{"compound": "tetragonal Ba8LaYC10", "space_group": "P4", "method": "PBEsol", "unit-cell volume [Å³]": 448.0, "number of atoms in the cell": 20}
{"compound": "orthorhombic LaSO", "space_group": "Cmce", "method": "PBEsol", "unit-cell volume (Z = 8) [Å³]": 452.3, "volume per atom [Å³]": 18.85}
{"compound": "monoclinic Y3In2Al2GaN8", "space_group": "Cm", "method": "r²SCAN", "unit-cell volume [Å³]": 389.3, "number of formula units Z": 2}
{"compound": "In2AlAsSb2", "space_group": "Imm2", "method": "PBE+D4", "unit-cell volume [Å³]": 368.5, "number of formula units Z": 2, "volume per atom [Å³]": 30.71}
{"compound": "La4CoAu", "space_group": "C2/c", "method": "r²SCAN", "unit-cell volume [Å³]": 745.7, "number of atoms in the cell": 24}
{"compound": "triclinic K8Sr8PbSn7HCl38F", "space_group": "P1", "method": "r²SCAN", "unit-cell volume (64 atoms) [Å³]": 1734}
{"compound": "tetragonal Ag8Co", "space_group": "I4/mmm", "method": "SevenNet-l3i5 (machine-learned potential)", "remark": "not the ground state", "unit-cell volume (Z = 2) [Å³]": 312.4}
{"compound": "monoclinic Cu2ZnGeTe3S", "space_group": "Cm", "method": "PBEsol", "unit-cell volume [Å³]": 388.0, "number of atoms in the cell": 16, "volume per atom [Å³]": 24.25}